AgBiSe<sub>3</sub> (space group Cmcm) by HSE06 => calculated band gap with SOC 0.00 eV
PtSn5Se4 (space group I4/mmm) by HSE06 => calculated band gap with SOC 0.00 eV
CuMg<sub>14</sub>AlO<sub>16</sub> (space group Pmmm) by HSE06 => calculated band gap with SOC 2.64 eV
full-Heusler Fe<sub>2</sub>TaAl (space group Fm-3m) by HSE06 => calculated band gap with SOC 1.57 eV, calculated lowest direct bandgap including spin-orbit interaction 1.57 eV